Tl<sub>4</sub>TeO<sub>5</sub> in P-1
functional: r2SCAN
nearest neighbours (Te–O): 1.89 Å
nearest neighbours (Tl–O): 2.36 Å

SiO<sub>2</sub>(100) (I-42d) on top of tetragonal TiAl(101)
functional: r2SCAN+rVV10
remark: this method missed its lab check
static permittivity of the film's bulk crystal along the normal: 3.75
electronic permittivity of the film's bulk crystal along the normal: 2.20

ZrV2SiC4 in P3m1, on the lattice of ZrMo2SiC4
functional: r2SCAN
net moment: 0.25 μB per atom

Fe<sub>2</sub>CuSe<sub>4</sub> in C2/m
functional: HSE06
remark: doubtful: the cell isn't fully relaxed
energy of formation: -0.23 eV per atom